[DFT-r2SCAN] FeCo (Amm2): volume magnetization μ0M = 2.40 T, Fermi-level spin polarization = -51 %; vs experimental value: FeCo (bcc, Im-3m): saturation magnetisation 2.45 T (300 K)
[DFT-r2SCAN] trigonal As2Cu2GdLi (P-3m1, no. 164): volume magnetization μ0M = 0.82 T, Fermi-level spin polarization = 81 %
[r2SCAN+rVV10] trigonal Cl9Li2NpRb3 (P-3m1, no. 164): volume magnetization μ0M = 0.086 T
[r2SCAN+rVV10] monoclinic AcCeCs2S4 (P2/m, no. 10): volume magnetization μ0M = 0.044 T
[r2SCAN+U] Ba2CrO4 (P21/c): volume magnetization μ0M = 0.098 T
[DFT-r2SCAN] monoclinic Na3RhS6Ti2 (C2/m, no. 12): volume magnetization μ0M = 0.11 T
[r2SCAN+U] monoclinic Cr2O8RbSn (C2/m, no. 12): volume magnetization μ0M = 0.059 T, Fermi-level spin polarization = 100 %
[r2SCAN+U] blödite-type Na2Fe(SO4)2·4H2O: volume magnetization μ0M = 0.19 T